orthorhombic ZrGe₂(021) on δ-Ni₂Si(101) | r2SCAN+rVV10 | work of separation 2.85 J/m² | shortest distance across 2.31 Å | contact potential -0.25 eV
trigonal Ir₂Eu₃H₁₂ (#164) | r2SCAN shifted to the HSE06 gap | calculated onset above band gap 0.01 eV | onset of direct absorption at 10 per μm 1.96 eV | direct absorption at 589 nm 24 per μm | efficiency of an ideal solar cell 0.5 μm thick by direct absorption 24.8 %
amorphous Si62Mg17Ba11Al10 oxynitride with 20% N | r2SCAN+rVV10 (remark: a learned potential made the glass; this method failed its lab check; its conductivities tend to be low) | Allen-Feldman thermal conductivity (600 K) 1.06 W/(m K)
KGa3 (I-4m2), (110) surface | r²SCAN | surface energy 0.58 J/m2
RuBe2 (P-62m) | r²SCAN | formation energy -0.43 eV/atom
rhombohedral BiYMg₂O₆ (#146) | GGA-PBEsol | formation energy -2.34 eV/atom
orthorhombic In₂Au₃MgY₃ (#38) | r²SCAN | quadrupole coupling size (In) 149 MHz | highest NQR line (In) 24.8 MHz
rhombohedral CuCo₂Fe₃P₆O₂₄ (#146) | r2SCAN+U | electron density of states mass 5.9 m_e | effective density of conduction states at 300 K 3.6e+20 per cm³ | distance to the next conduction band of its spin 0.62 eV | distance to the conduction bottom of the other spin 0.31 eV | hole mass 3.9 m_e | hole density of states mass 5.9 m_e
Rb6AsP (P-6m2) | r2SCAN+rVV10 | mean Bader basin volume (Rb) 34.1 Å³ | mean Bader basin volume (As) 61.3 Å³ | mean Bader basin volume (P) 58.6 Å³
amorphous Sn8Ge6Te86 | r2SCAN+rVV10 (remark: a learned potential made the glass) | density 5.744 g/cm³ | Young's modulus 20.643 GPa | mean coordination 2.580 | mean bond length 2.858 Å | formation energy 0.057 eV/atom
orthorhombic AlMnKF₆ (#62) | r2SCAN+U | nearest neighbours (Al–F) 1.80 Å | nearest neighbours (Mn–F) 2.03 Å | nearest neighbours (K–F) 2.67 Å
calcium metagermanate wollastonite | Boltzmann equation in r2SCAN | share of the lattice thermal conductivity that is tunnelling between modes at 300 K by the Boltzmann equation in r2SCAN 20.98 % | ratio of the best direction's lattice thermal conductivity to the worst's at 300 K by the Boltzmann equation in r2SCAN 1.38 | lattice thermal conductivity in its worst direction at 300 K by the Boltzmann equation in r2SCAN 2.27 W/(m K) | mean width of the phonons, as a share of their frequency, at 300 K by the Boltzmann equation in r2SCAN 3.95 % | mean lattice thermal conductivity in r2SCAN at 300 K 2.76 W/(m K)
triclinic C₁₈H₁₆Cl₂N₄Pd (#2) | r2SCAN+rVV10 | electron mass (at 3° from b) 11 m_e
tetragonal Ga₅CoGd (#123) | r²SCAN | states at the Fermi level per eV per atom of its element (Gd 5d) 0.28 | states at the Fermi level per eV per atom of its element (Gd 4f) 0.060 | states at the Fermi level per eV per atom of its element (Co 3d) 0.49 | states at the Fermi level per eV per atom of its element (Ga 4s) 0.036 | states at the Fermi level per eV per atom of its element (Ga 4p) 0.16
amorphous Zr–Ti–La–O (17.6 at.% Zr, 9.7 at.% Ti, 7.3 at.% La and 65.5 at.% O) | r2SCAN+rVV10 (remark: a learned potential made the glass) | density 5.302 g/cm³ | Young's modulus 121.754 GPa | mean coordination of the cations 6.495 | mean bond length 2.189 Å | formation energy -3.614 eV/atom
triclinic C₈H₆Cl₂O₂ (#2) | r2SCAN+rVV10 | mean Bader basin volume (C) 9.1 Å³ | mean Bader basin volume (H) 5.8 Å³ | mean Bader basin volume (O) 15.2 Å³ | mean Bader basin volume (Cl) 28.6 Å³
trigonal PaO₂F (#156) | HSE | calculated least direct gap 5.12 eV | calculated band gap with spin-orbit coupling 4.37 eV | calculated least direct gap with spin-orbit coupling 4.77 eV
trigonal SnCa₂Se₃ (#164) | r2SCAN+rVV10 | vibrational free energy (50 K) 24 meV/atom | vibrational free energy (100 K) 18 meV/atom | vibrational free energy (200 K) -6 meV/atom | vibrational free energy (298 K) -41 meV/atom | vibrational free energy (600 K) -193 meV/atom | vibrational free energy (1000 K) -455 meV/atom
trigonal Ni₂LaMgP₂ (#164), (112̄0) biaxial strain, ε = -1% | HSE | lowest optical phonon at the zone centre (negative if imaginary) 119.7 cm⁻¹
orthorhombic potassium oxide (#62) | r²SCAN | lowest optical phonon at the zone centre (negative if imaginary) 66.57 cm⁻¹ | mean electronic relative permittivity 3.019 | long-wavelength refractive index (mean over directions) 1.738
PbC2O4·2H2O (Pnma) | r2SCAN+rVV10 | nearest neighbours (H–O) 0.97 Å | nearest neighbours (C–O) 1.25 Å | nearest neighbours (Pb–O) 2.49 Å
Y2Pt4Ga3 (Cmce) | r²SCAN | absorption of a small sphere in water (400 to 700 nm) 18 μm²/μm³ | absorption of a small sphere in water (700 to 1350 nm) 5.6 μm²/μm³
monoclinic Sc₆P₄SeS (#5) | r²SCAN | formation energy -1.86 eV/atom
WSeS (P-6m2), interstitial H | DD-RSH-CAM | transition level above valence band (+1/0) 1.19 eV | transition level below conduction band (+1/0) 0.05 eV
monoclinic La₃PO₃ (#12) | r²SCAN | r2SCAN gap without the coupling 1.45 eV
triclinic C₁₂H₁₄N₆Ni (#2) | r2SCAN+rVV10 | energy above hull 193 meV/atom | cohesive energy 4.83 eV/atom | density 1.56 g/cm³
monoclinic In₂PdAgAu₂ (#5) | GGA-PBEsol (remark: doubtful: the cells may differ in a second way, such as a distortion that only some of them made, so their differences needn't come from the stated change) | bulk modulus 124 GPa
tetragonal Sr₅OS₄ (#79) | r2SCAN+rVV10 and r2SCAN | hole Frohlich coupling 3.16 | hole polaron binding 117 meV | hole polaron mass 2.2 m_e | mean longitudinal polar phonon 35 meV
(100)-oriented tetragonal Y₄SiSe₃ surface (#139), thickness t = 14.3 Å | SG4 | work function 2.88 eV
La2AuGa7 (P4mm) | r²SCAN | elastic constant (C11) 104 GPa | elastic constant (C12) 61.2 GPa | elastic constant (C13) 68.7 GPa | elastic constant (C33) 124 GPa | elastic constant (C44) 51.3 GPa | elastic constant (C66) 38.3 GPa
tetragonal Au₆CaGe₂ (#123), Pd substituting for Au (Pd_Au) (12-fold site), sublattice concentration 1/24 | r²SCAN | density of states within about 0.4 eV of the Fermi level 0.295 states/eV per atom
rhombohedral ordered Ga₀.₈Al₀.₂Sb (#160), interstitial Sb (Sbᵢ), growth conditions most conducive to defect formation | r2SCAN+rVV10 with HSE06 band edges | formation energy with Fermi level in mid gap 3.16 eV